## CuV$_{2}$O$_{6}$ in C2/c
r2SCAN+U results
average Bader charge of Cu: 1.35 e
average Bader charge of V: 2.32 e
average Bader charge of O: -1.00 e

## Zn2CoF6 in R3
r2SCAN+U results
average Bader charge of Zn: 1.52 e
average Bader charge of Co: 1.56 e
average Bader charge of F: -0.77 e

## LaZn2AlSi in Imm2
r2SCAN results
average Bader charge of La: 1.42 e
average Bader charge of Zn: -0.54 e
average Bader charge of Al: 1.15 e
average Bader charge of Si: -1.50 e

## K$_{6}$NiCl$_{8}$ in Fm$\bar{3}$m
r2SCAN+U+rVV10 results
average Bader charge of K: 0.85 e
average Bader charge of Ni: 1.21 e
average Bader charge of Cl: -0.79 e

## Cs2TlLaF6 in P21/c
r2SCAN results
average Bader charge of Cs: 0.91 e
average Bader charge of Tl: 0.87 e
average Bader charge of La: 2.30 e
average Bader charge of F: -0.83 e

## SrRuGe$_{3}$ in P6$_{3}$/mmc
r2SCAN results
average Bader charge of Sr: 1.35 e
average Bader charge of Ru: -0.38 e
average Bader charge of Ge: -0.32 e

## FeCoRhGa in F$\bar{4}$3m
r2SCAN results
average Bader charge of Fe: 0.56 e
average Bader charge of Co: -0.06 e
average Bader charge of Rh: -0.90 e
average Bader charge of Ga: 0.39 e

## Rb$_{3}$Zn$_{2}$VF$_{9}$ in P$\bar{3}$m1
r2SCAN+U results
average Bader charge of Rb: 0.90 e
average Bader charge of Zn: 1.52 e
average Bader charge of V: 1.61 e
average Bader charge of F: -0.82 e